First-principles data

| compound | symmetry | method | E_exf [meV Å⁻²] | exfoliation energy [meV per atom] | monolayer ionization potential [eV] | electron affinity of the monolayer [eV] |
|---|---|---|---|---|---|---|
| rhombohedral InSe | R3m | r²SCAN+rVV10 | 15.2 | 53 | 6.27 | 4.20 |